Calculated properties

ZnNiTiO4 in Imma, no. 74 / r2SCAN+U / magnetic moment: 0.00 μB per formula unit
MgIn8Ga16Al6PoO48 in C2, no. 5 / HSEsol / magnetic moment: 0.00 μB/formula unit
Co(H2PO2)Cl·H2O in Pbca / r2SCAN+U+rVV10 / magnetic moment: 0.00 μB/formula unit
Fr2MnVS4 in C2/c, no. 15 / r2SCAN+rVV10 / total magnetic moment: 0.00 μB/formula unit